Sr₂NiRuO₆ in Fm-3m, no. 225
functional: r2SCAN+U
energy above the hull (EAH): 12 meV/atom
DOS(EF): 0.42 per eV per atom
Sommerfeld constant without mass enhancement: 9.8 mJ/(mol K²)
ρ: 5.95 g/cm3

Zr3Co2 in C2/m
functional: r²SCAN
energy above the hull (EAH): 63 meV/atom
cohesion energy: 5.50 eV atom⁻¹
DOS(EF): 0.73 per eV per atom
Sommerfeld constant without mass enhancement: 8.60 mJ/(mol K²)
ρ: 7.24 g/cm3